Calculations on ZnNbF6 [C2/m, no. 12] with r2SCAN yield a μ_Nb of 0.49 μ_B.
With r2SCAN, we obtain for Ba2Rh2Ge [C2/c, no. 15] a Ba 5p electron count per atom (filled states) of 5.9, a band center ε_5p − E_F of occupied Ba states of -13.60 eV, a Rh 4d electron count per atom (filled states) of 8.7, a band center ε_4d − E_F of occupied Rh states of -1.85 eV, a Ge 4s electron count per atom (filled states) of 1.6 and a band center ε_4s − E_F of occupied Ge states of -8.70 eV.
Calculations on Y8P3Te4Se [R-3m, no. 166] with r2SCAN+rVV10 yield a lightness (L*) of 57, an a* coordinate in CIELAB color space of 0.00, a CIE 1976 b* coordinate of 0.00 and a metric chroma C*_ab of 0.00.
Calculations on Nb6BiSb [Pm-3] with r2SCAN yield a modulus of rigidity (G) of 79.7 GPa, a Young's modulus of 207 GPa, a Poisson's ratio of 0.30, a mass per unit volume of 9.81 g/cm3, a K of 174 GPa and an A^U of 0.34.
Calculations on LiBa2AgTe2F2 [Pccm, no. 49] with r2SCAN yield a bulk modulus B of 42 GPa.
Calculations on Y10In3Sn3 [P-62m, no. 189] with r2SCAN yield a total spin moment M_spin with spin–orbit coupling (SOC) of 0.75 μB per formula unit.
Calculations on L12 TiCo3 [Pm-3m] (-1.5% biaxial strain in the (110) plane) with PBEsol+DMFT yield a largest long-lived d-shell local moment in the paramagnetic state of 0.311 μ_B, a maximum instantaneous local moment of a d shell of 1.616 μ_B and an effective mass enhancement of 1.586.
Calculations on the (100) surface of YCu4Au [F-43m] (ending in half a plane of Cu over Au) with r2SCAN yield an E_vac − E_F of 4.30 eV.
With HSE06, we obtain for Ag2CuAlS4 [I-4, no. 82] a largest unsigned sphere-projected magnetic moment among copper sites of 0.36 μ_B, a largest unsigned sphere-projected magnetic moment among sulfur sites of 0.21 μ_B and a largest unsigned sphere-projected magnetic moment among silver sites of 0.15 μ_B.
Calculations on Tl2AgCuSe4 [I-4, no. 82] with HSE06 yield a theoretical band gap including spin-orbit coupling of 0.00 eV.
Calculations on SrSb2F12 [P-1, no. 2] with r2SCAN+rVV10 yield a valence-band hole effective mass at an angle of 4° to the reciprocal axis a* of 8.7 m0 and a m_h* (5° from b) of 32 m0.
Calculations on Y3MoRu4 [P4/mmm, no. 123] with LDA yield a theoretical bandgap of 0.00 eV.
Calculations on Y3Co7Si2 [R-3m, no. 166] with r2SCAN yield an Y 4d electron count per atom (filled states) of 2.3, a band center ε_4d − E_F of occupied Y states of -2.50 eV, a Co 3d electron count per atom (filled states) of 7.8, a band center ε_3d − E_F of occupied Co states of -2.38 eV, a Si 3p electron count per atom (filled states) of 3.0 and a band center ε_3p − E_F of occupied Si states of -4.25 eV.
Calculations on Mg3Ir2ZnSi2 [P3m1, no. 156] with r2SCAN+rVV10 yield a cell volume per atom of 15.9 Å^3/atom.
With LDA, we obtain for Li2BrI [I-42d] a frequency of the lowest Γ-point optical mode (negative values denote imaginary frequencies) of 43.76 1/cm.
Calculations on BaCaPtO3 [C2/m, no. 12] with r2SCAN yield an E above hull of 59 meV/atom, a cohesion energy of 5.29 eV atom⁻¹, a mass per unit volume of 7.54 g/cm3 and a ΔH_f (incl. SOC) of -2.233 eV atom⁻¹.
Calculations on Zr2Rh [Pnma, no. 62] with r2SCAN yield a Zr 4d projected DOS at the Fermi level (states/eV per Zr atom) of 0.80 and a Rh 4d projected DOS at the Fermi level (states/eV per Rh atom) of 0.29.
With r2SCAN, we obtain for Mg2Pd3P2 [C2/m, no. 12] a main component V_zz of the EFG tensor at Mg of 0.82 ×10²¹ V/m², a Mg quadrupolar asymmetry parameter η_Q of 0.08, a modulus of the magnesium nuclear quadrupole coupling e²Qq/h of 3.94 MHz, a Mg NQR frequency ν_NQR (highest line) of 1.18 MHz, a main component V_zz of the EFG tensor at P of 2.46 ×10²¹ V/m² and a P quadrupolar asymmetry parameter η_Q of 0.43.
Calculations on KPN2 [Fd-3m] with HSE06 (remark: doubtful) yield a hole effective mass (harmonic mean over directions) of 0.678 m0.
With r2SCAN, we obtain for CaLa3Rh8 [R3m] a ratio of absorption cross-section to particle volume for a small sphere suspended in water at wavelengths of 400 to 700 nm of 14 μm²/μm³ and a ratio of absorption cross-section to particle volume for a small sphere suspended in water at wavelengths of 700 to 1350 nm of 3.2 μm²/μm³.
With HISS, we obtain for SrTi2Ir3 [P4/mmm] a frequency of the lowest Γ-point optical mode (negative values denote imaginary frequencies) of 67.49 1/cm.
Calculations on Sr2HgMoO6 [I4/m] with r2SCAN+D3(BJ) yield an E_form of -2.29 eV atom⁻¹.
Calculations on Sc4AsSeS2 [P2/m, no. 10] with r2SCAN yield an interband ε_2 at 0.5 eV of 33, an interband ε_2 at 0.75 eV of 28, an interband ε_2 at 1 eV of 13, an interband ε_2 at 1.25 eV of 6.9, an interband ε_2 at 1.5 eV of 4.7 and an interband ε_2 at 2 eV of 3.6.
With r2SCAN, we obtain for La2Pt4Zn3Sn [P-4m2] (remark: elastically unstable) a mass per unit volume of 11.4 g/cm3.